DFT results

| Crystal | Space group | Method | Energy separation to the next conduction band [eV] | Valence-band hole effective mass [m_0] | Hole DOS mass mdh [m_0] | VB effective density of states at 300 K [cm⁻³] | Energy offset between the first and second valence bands [eV] |
|---|---|---|---|---|---|---|---|
| Tl4UO2(CO3)3 | C2/c | r2SCAN meta-GGA | 0.00 | 1.8 | 1.8 | 6.2e+19 | 0.02 |
| K3PaF8 | I4/mmm, No. 139 | r2SCAN meta-GGA | 0.00 | 13 | 12 | 1.1e+21 | 0.00 |